{"compound": "rock-salt TaC", "space_group": "Fm-3m", "method": "linear response in PBEsol, with spin-orbit coupling", "EPC constant λ calculated with SOC": 0.77}